Computed values

We ran r2SCAN meta-GGA on Co2 Ni5 Pd2 in C2/m and found that its net spin moment is 0.90 μ_B/atom. When Zr6Si in C2/m is calculated with r2SCAN meta-GGA, the net spin moment is 0.00 μ_B/atom. We ran r2SCAN meta-GGA on Co7 Fe1 in Fmmm and found that its net spin moment is 1.94 μ_B/atom. When NbAu6Ni in P4/mmm is calculated with optB88-vdW, the net spin moment is 0.03 μ_B/atom. We ran r2SCAN meta-GGA on Pt2 Sc3 Y2 in C2/m and found that its net spin moment is 0.28 μ_B/atom. When Al1 As1 S1 Zn1 in R3m is calculated with HSE06 hybrid DFT, the net spin moment is 0.00 μ_B/atom. When Cl6 Te2 W1 in P2_1/c is calculated with r2SCAN+U+rVV10, the net spin moment is 0.00 μ_B/atom. When K1 Np1 O6 V1 in C2 is calculated with r2SCAN meta-GGA, the net spin moment is 0.11 μ_B/atom. We ran r2SCAN meta-GGA on Ge2 Ir3 in P-3m1 and found that its net spin moment is 0.00 μ_B/atom. When La3 Sn2 Zn2 in Immm is calculated with r2SCAN meta-GGA, the net spin moment is 0.00 μ_B/atom. We ran r2SCAN+U on ilmenite-type MnGeO3 in R-3 and found that its net spin moment is 0.00 μ_B/atom. We ran r2SCAN meta-GGA on As2 Cl1 Gd5 O10 in C2/m and found that its net spin moment is 0.00 μ_B/atom. When Co1 Fe1 N2 in R3m is calculated with r2SCAN meta-GGA, the net spin moment is 0.00 μ_B/atom. When Ta2WVTe8 in P3m1 is calculated with rev-vdW-DF2 (remark: doubtful), the net spin moment is 0.07 μ_B/atom. When Ge2 Se4 Ta1 in P3m1 is calculated with r2SCAN+rVV10, the net spin moment is 0.00 μ_B/atom. When Mn2 O8 Pd3 in C2/m is calculated with r2SCAN+U, the net spin moment is 0.00 μ_B/atom. When EuCdGeSe4 in Ama2 is calculated with rev-vdW-DF2 (remark: in its own antiferromagnetic order), the net spin moment is 0.00 μ_B/atom. When ordered VSnS3.5Se0.5 in P3m1 (fixed Nb2Sn2S7Se cell) is calculated with r2SCAN+rVV10, the net spin moment is 0.17 μ_B/atom. When Ca2 Cl8 Pu1 Rb1 in P2/m is calculated with r2SCAN+rVV10, the net spin moment is 0.42 μ_B/atom. We ran r2SCAN meta-GGA on CrTh2N3 in Immm and found that its net spin moment is 0.00 μ_B/atom. We ran r2SCAN meta-GGA on N1 Sc3 Zr1 in R3m (remark: the magnetic order is undecided) and found that its net spin moment is 0.01 μ_B/atom. When As2 Ca1 Zn2 in P-3m1 is calculated with HSE06 hybrid DFT, the net spin moment is 0.00 μ_B/atom. We ran r2SCAN+U+rVV10 on Br6 Cu1 Tc1 in C2/m and found that its net spin moment is 0.00 μ_B/atom. When As7 Bi1 Ga8 in F-43m is calculated with r2SCAN+rVV10, the net spin moment is 0.00 μ_B/atom.